First-principles data

With DFT (PBEsol), we obtain for Li₂RbSeTeTl (Pmm2, #25) (3 + 3 superlattice) a mean distance from Se to its 4 nearest neighbours of 2.596 Å.